Ba2CoIr3O12 [No. 12] by r²SCAN+U → elastic constant C11 213 GPa, elastic constant C23 75.6 GPa, elastic constant C33 204 GPa
Hf3Pd4As4 [No. 6] by r²SCAN → elastic constant C44 54.1 GPa, elastic constant C55 50.9 GPa, elastic constant C66 71.7 GPa, elastic constant C15 2.2 GPa, elastic constant C25 1.5 GPa, elastic constant C35 6.1 GPa